Simulation summary

a search for hops corrected in HSE06 (with a learned potential, which alone relaxed some or all structures) predicts that tricalcium uranate (R3̄) (ion: Cu, by: interstitial, directions: 1) has a migration barrier for interstitial Cu along the easiest path, by HSE06 of 0.723 eV.